[r²SCAN] NaInBiSb3 (Pnma), temperature: 300: lattice thermal conductivity along c at 300 K by the Boltzmann equation in r2SCAN = 0.33 W/(m K)
[r²SCAN] intermetallic LiZrNiIn (F-43m, no. 216), temperature: 300: lattice thermal conductivity along c at 300 K by the Boltzmann equation in r2SCAN = 14.19 W/(m K)
[r²SCAN] GeN (Cmc21), temperature: 300: lattice thermal conductivity along c at 300 K by the Boltzmann equation in r2SCAN = 51.49 W/(m K)
[r²SCAN] magnesium zinc sulfide Mg2ZnS3 (I-4m2, no. 119), temperature: 300, grain: 20: lattice thermal conductivity along c at 300 K by the Boltzmann equation in r2SCAN = 10.97 W/(m K)